Calculated properties

Task: estimate the GGA-PBEsol result for CaSnF4 (space group #123).
Answer: cell volume V (Z = 1) 88.32 Å³ and volume per atom 14.72 Å³